DFT results

Ti$_4$HfN$_5$ (space group No. 139) was studied in hybrid DFT (HSE06), where its cell volume equals 197.1 Å³, its number of formula units Z equals 2 and its volume per atom equals 9.856 Å³.